First-principles data

C5H10Cl2CuN4 [P-1] by r²SCAN+rVV10 => stiffness matrix element C44 9.1 GPa, stiffness matrix element C55 7.4 GPa, stiffness matrix element C66 7.2 GPa, stiffness matrix element C14 0.0 GPa, stiffness matrix element C15 0.4 GPa, stiffness matrix element C16 1.4 GPa
Ca2AgGa3 [Fmmm] by r²SCAN => imaginary part of the dielectric constant due to interband transitions at 3 eV 9.2, imaginary part of the dielectric constant due to interband transitions at 5 eV 5.2